Formula  Space group  Case  Functional  Result  experiment
BaAl(BO3)F2  P-62c  V on Al's site  HSE06  E(-/2-) - E<sub>VBM</sub> 8.17 eV; E<sub>CBM</sub> - E(-/2-) 0.13 eV  -
Cs2UO2(P2O7)  Pmmn  N on O's site, site 2b at 0.25 0.75 0.09  r²SCAN with HSE06 band edges  E(0/-) - E<sub>VBM</sub> 2.25 eV; E<sub>CBM</sub> - E(0/-) 2.10 eV  -
wurtzite aluminum arsenide  P6<sub>3</sub>mc, no. 186  Si substitutional on Al (Si<sub>Al</sub>)  r²SCAN with HSE06 band edges  E(+/0) - E<sub>VBM</sub> 2.04 eV; E<sub>CBM</sub> - E(+/0) 0.35 eV; E(0/-) - E<sub>VBM</sub> 2.07 eV; E<sub>CBM</sub> - E(0/-) 0.32 eV  AlAs (F-43m): defect level below the conduction band = 0.07 eV (for Si, donor)
α-calcium fluoride  -  Na–O complex (Na<sub>Ca</sub>–O<sub>F</sub>)  PBE0  E(-/2-) - E<sub>VBM</sub> 5.67 eV  -